compound  space group  theory  bulk modulus in the Reuss approximation at room temperature calculated with the PBEsol functional [GPa]  expt.
Ga3Si5P2  R-3m  PBEsol, Reuss's bound at 300 K  82.2  -
USbS  P4/nmm  PBEsol, Reuss's bound at 300 K  83.6  -
Bi2AgNaS4  C2/m  PBEsol, Reuss's bound at 300 K  49.8  -
Rh6Mg4ScP6  Im-3m  PBEsol, Reuss's bound at 300 K  140.1  -
GaPdMg  Pnma  PBEsol, Reuss's bound at 300 K  79.6  -
Tc2ZrPa  Fm-3m  PBEsol, Reuss's bound at 300 K  174  -
SnInP  P3m1  PBEsol, Reuss's bound at 300 K  52  -
cinnabar mercury telluride  P3_121  PBEsol, Reuss's bound at 300 K  27  HgTe (phase not stated): bulk modulus = 47.6 GPa (4 K, adiabatic)